Computed values

Rb2TeO3 [P-3, no. 147] was studied in an independent-particle absorption spectrum (r2SCAN, shifted to HSE06's gap), where its double refraction for 589 nm light equals 0.098, its real refractive index (589 nm) equals 1.74 and its computed absorption onset offset E_onset − E_g equals 0.18 eV.
Zn6Ge3Se5S7 [P1, no. 1] was studied in an independent-particle absorption spectrum (r2SCAN, shifted to HSE06's gap), where its double refraction for 589 nm light equals 0.034, its real refractive index (589 nm) equals 2.67 and its computed absorption onset offset E_onset − E_g equals 0.06 eV.
Ba2TaN3 [C2/c, no. 15] was studied in an independent-particle absorption spectrum (r2SCAN+rVV10, shifted to HSE06's gap), where its double refraction for 589 nm light equals 0.068, its real refractive index (589 nm) equals 2.51 and its computed absorption onset offset E_onset − E_g equals 0.07 eV.
ScOBr [Pmmn, no. 59] was studied in an independent-particle absorption spectrum (r2SCAN+rVV10, shifted to HSE06's gap), where its double refraction for 589 nm light equals 0.187, its real refractive index (589 nm) equals 1.98 and its computed absorption onset offset E_onset − E_g equals 0.30 eV.
Within an independent-particle absorption spectrum (r2SCAN+rVV10, shifted to HSE06's gap), LiGe2N3 [Cmc2_1, no. 36] is found to have a double refraction for 589 nm light of 0.008, a real refractive index (589 nm) of 2.21 and a computed absorption onset offset E_onset − E_g of 0.46 eV.
SnMoO4 [P2_13, no. 198] was studied in an independent-particle absorption spectrum (r2SCAN, shifted to HSE06's gap), where its double refraction for 589 nm light equals 0.000, its real refractive index (589 nm) equals 2.25 and its computed absorption onset offset E_onset − E_g equals 0.01 eV.
Within an independent-particle absorption spectrum (r2SCAN+rVV10, shifted to HSE06's gap), Si2ICl [P3m1, no. 156] is found to have a double refraction for 589 nm light of 0.130, a real refractive index (589 nm) of 2.59 and a computed absorption onset offset E_onset − E_g of 0.28 eV.
ZnP2S3 [P3, no. 143] was studied in an independent-particle absorption spectrum (r2SCAN+rVV10, shifted to HSE06's gap), where its double refraction for 589 nm light equals 0.296, its real refractive index (589 nm) equals 2.48 and its computed absorption onset offset E_onset − E_g equals 0.43 eV.
Lu6PtCl10 [P-1, no. 2] was studied in an independent-particle absorption spectrum (r2SCAN+rVV10, shifted to HSE06's gap), where its double refraction for 589 nm light equals 0.637, its real refractive index (589 nm) equals 2.88 and its computed absorption onset offset E_onset − E_g equals 0.20 eV.
Within r2SCAN, cubic perovskite CsCdF3 [Pm-3m] (gap: own, wavelength: 589, thickness: 500) is found to have a double refraction for 589 nm light of 0.000 and an Abbe number of 52.2.
Cs2AgI5 [Pmm2, no. 25] was studied in an independent-particle absorption spectrum (r2SCAN+rVV10, shifted to HSE06's gap), where its double refraction for 589 nm light equals 0.270, its real refractive index (589 nm) equals 1.56 and its computed absorption onset offset E_onset − E_g equals 0.05 eV.
HgAsO3 [P-31m] was studied in an independent-particle absorption spectrum (r2SCAN, shifted to HSE06's gap), where its double refraction for 589 nm light equals 0.348, its real refractive index (589 nm) equals 2.09 and its computed absorption onset offset E_onset − E_g equals 0.36 eV.
Hg3Ta2O2F8 [P2_1/c, no. 14] was studied in an independent-particle absorption spectrum (r2SCAN+rVV10, shifted to HSE06's gap), where its double refraction for 589 nm light equals 0.813, its real refractive index (589 nm) equals 2.16 and its computed absorption onset offset E_onset − E_g equals 0.00 eV.
InAlSiO4 [Pna21] was studied in an independent-particle absorption spectrum (r2SCAN, shifted to HSE06's gap), where its double refraction for 589 nm light equals 0.290, its real refractive index (589 nm) equals 2.01 and its computed absorption onset offset E_onset − E_g equals 0.37 eV.
LiSrB3S6 [Cc] was studied in an independent-particle absorption spectrum (r2SCAN, shifted to HSE06's gap), where its double refraction for 589 nm light equals 0.421, its real refractive index (589 nm) equals 2.16 and its computed absorption onset offset E_onset − E_g equals 0.11 eV.
Within an independent-particle absorption spectrum (r2SCAN, shifted to HSE06's gap), YAgS2 [I41md] is found to have a double refraction for 589 nm light of 0.119, a real refractive index (589 nm) of 2.72 and a computed absorption onset offset E_onset − E_g of 1.35 eV.
Sr2ZrTiO6 [P4/mmm] was studied in an independent-particle absorption spectrum (r2SCAN, shifted to HSE06's gap), where its double refraction for 589 nm light equals 0.013, its real refractive index (589 nm) equals 2.14 and its computed absorption onset offset E_onset − E_g equals 0.63 eV.
Within an independent-particle absorption spectrum (r2SCAN+rVV10, shifted to HSE06's gap), KCdSb [P6_3/mmc, no. 194] is found to have a double refraction for 589 nm light of 0.607, a real refractive index (589 nm) of 3.30 and a computed absorption onset offset E_onset − E_g of 0.02 eV.
KSnSb [P63mc] was studied in an independent-particle absorption spectrum (r2SCAN+rVV10, shifted to HSE06's gap), where its double refraction for 589 nm light equals 1.423, its real refractive index (589 nm) equals 4.41 and its computed absorption onset offset E_onset − E_g equals 0.57 eV.
Within an independent-particle absorption spectrum (r2SCAN+rVV10, shifted to HSE06's gap), Rb2PtCl4F2 [I4/mmm, no. 139] is found to have a double refraction for 589 nm light of 0.224, a real refractive index (589 nm) of 1.85 and a computed absorption onset offset E_onset − E_g of 0.81 eV.
Li2S2 [P6_3/mmc, no. 194] was studied in an independent-particle absorption spectrum (r2SCAN+rVV10, shifted to HSE06's gap), where its double refraction for 589 nm light equals 0.608, its real refractive index (589 nm) equals 2.40 and its computed absorption onset offset E_onset − E_g equals 0.08 eV.
Within an independent-particle absorption spectrum (r2SCAN+rVV10, shifted to HSE06's gap), TcO3F [P2_1/c, no. 14] is found to have a double refraction for 589 nm light of 0.215, a real refractive index (589 nm) of 2.08 and a computed absorption onset offset E_onset − E_g of 0.00 eV.
Within an independent-particle absorption spectrum (r2SCAN+rVV10, shifted to HSE06's gap), Cs2Te3 [Immm, no. 71] is found to have a double refraction for 589 nm light of 4.385 and a computed absorption onset offset E_onset − E_g of 0.74 eV.